First-principles data

Cs2Br5Cl (P2_1/m, no. 11)
functional: r2SCAN+rVV10 with independent particles and HSE06's gap, where absorption reaches 1 per μm
remark: by direct transitions alone, 0.08 eV above the indirect gap
E(α = 1 μm⁻¹): 3.45 eV

Na3Lu5Au2O10 (R-3m), gap: HSE06, wavelength: 589, thickness: 500
functional: r2SCAN with independent particles and HSE06's gap, where absorption reaches 1 per μm
E(α = 1 μm⁻¹): 3.70 eV

NaAlO2 (Fd-3m), gap: own, wavelength: 800, thickness: 500
functional: r2SCAN with independent particles and r2SCAN's gap, where absorption reaches 1 per μm
E(α = 1 μm⁻¹): 3.47 eV

rock-salt BaS (Fm-3m)
functional: r2SCAN+rVV10 with independent particles and HSE06's gap, where absorption reaches 1 per μm
remark: by direct transitions alone, 0.13 eV above the indirect gap
E(α = 1 μm⁻¹): 3.25 eV

β-Ag2MoO4, gap: HSE06, wavelength: 589, thickness: 500
functional: r2SCAN+rVV10 with independent particles and HSE06's gap, where absorption reaches 1 per μm
E(α = 1 μm⁻¹): 4.06 eV

KAuTe2 (P4/mbm, no. 127), gap: HSE06, wavelength: 589, thickness: 500
functional: r2SCAN+rVV10 with independent particles and HSE06's gap, where absorption reaches 1 per μm
remark: by direct transitions alone, 0.45 eV above the indirect gap
E(α = 1 μm⁻¹): 1.66 eV

TiNbSbO6 (C2, no. 5)
functional: r2SCAN with independent particles and HSE06's gap, where absorption reaches 1 per μm
E(α = 1 μm⁻¹): 3.37 eV

BaUO2F4 (C2/m)
functional: an independent-particle absorption spectrum (r2SCAN, shifted to HSE06's gap)
remark: by direct transitions alone, 1.26 eV above the indirect gap
E(α = 1 μm⁻¹): 6.14 eV

SnSb2Br2 (R-3m, no. 166)
functional: r2SCAN with independent particles and rev-vdW-DF2's gap, where absorption reaches 1 per μm
remark: 0.60 eV above the gap
E(α = 1 μm⁻¹): 0.79 eV

C3N4 (Cmcm, no. 63)
functional: r2SCAN+rVV10 with independent particles and HSE06's gap, where absorption reaches 1 per μm
remark: by direct transitions alone, 0.98 eV above the indirect gap
E(α = 1 μm⁻¹): 3.48 eV

Zn2SbBF4 (Pna2_1, no. 33)
functional: r2SCAN+rVV10 with independent particles and HSE06's gap, where absorption reaches 1 per μm
E(α = 1 μm⁻¹): 3.63 eV

MgSnP2 (I-42d, no. 122)
functional: r2SCAN with independent particles and r2SCAN's gap, where absorption reaches 1 per μm
E(α = 1 μm⁻¹): 1.87 eV